First-principles data

According to r2SCAN, monoclinic Pd8GaGe2 in C2/m, No. 12 has an electrons per atom (filled shells, Pd 4d) of 9.3, a band centre from the Fermi level (filled shells, Pd 4d) of -2.92 eV, an electrons per atom (filled shells, Ga 4s) of 1.2, a band centre from the Fermi level (filled shells, Ga 4s) of -7.04 eV, an electrons per atom (filled shells, Ga 4p) of 2.1 and a band centre from the Fermi level (filled shells, Ga 4p) of -3.45 eV.
At the MACE-MPA-0+D3(BJ) (machine-learned potential) level, trigonal ordered SnTe0.25S1.75 in P3m1, No. 156 (+3% (0001) biaxial strain) shows an energy relative to the unstrained cell of 17.78 meV/atom and a mean in-plane stress, positive in tension of 3.785 GPa.
At the HSEsol level, Ge_Si (6-fold site) in trigonal TiTaSi in P31m, No. 157 (1 of 9 replaced) (remark: doubtful: the average over energy may be far from the value at the Fermi level itself, and can even change the other way) shows a density of states within about 0.4 eV of the Fermi level of 0.552 states/eV per atom.
At the r2SCAN+rVV10 with HSE06 band edges level, a cubic CoGa (110) contact on monoclinic LuTaO4 (010) (remark: this method failed a lab check: a barrier's change between two metals on one substrate) shows an electron barrier of 1.18 eV and a hole barrier of 4.53 eV.